Calculated properties

cubic Na₆SbO₅I [F4̄3m] / DFT (r2SCAN) / energy above hull (E_hull) 58 meV per atom / atomization energy per atom 3.50 eV/atom / calculated density 3.28 g/cc / DFT+SOC formation energy -1.616 eV/atom
tetragonal AgInGeSe₄ [I4̄] / r2SCAN+rVV10 / energy above hull (E_hull) 19 meV per atom / atomization energy per atom 3.37 eV/atom / calculated density 5.31 g/cc